The (211) surface of CsCl-type CaPd (Pm-3m) was studied in r2SCAN, where its surface energy equals 0.8 J/m². The (010) surface of CdBeS2 (Pna21) was studied in r2SCAN+rVV10, where its surface energy equals 0.6 J/m². A (120)-oriented surface of tetragonal zirconium arsenide (Zr3As) (P42/n, No. 86) was studied in r2SCAN, where its surface energy equals 1.8 J/m². A (110)-oriented surface of monoclinic barium tin oxide (Ba2Sn3O8) (C2/m, No. 12) (11.4 Å thick film) was studied in optPBE-vdW (remark: doubtful: it includes the strain energy of another functional's geometry), where its surface energy equals 0.9 J/m². Within HISS, tetragonal Ca-Al compound CaAl4(100) (I4/mmm, No. 139) (10.7 Å thick film) (remark: doubtful: it includes the strain energy of another functional's geometry) is found to have a surface energy of 0.9 J/m². The (100) surface of Li2CdSiS4 (I-4) (14.0 Å film) was studied in LDA (remark: doubtful: it includes the strain energy of another functional's geometry), where its surface energy equals 0.6 J/m². Within r2SCAN, the (10-10) surface of Hf4InGaC2 (P-6m2) is found to have a surface energy of 1.9 J/m². The (001) surface of VOF3 (P21/c) (ending in F over F) was studied in r2SCAN+rVV10, where its surface energy equals 0.3 J/m².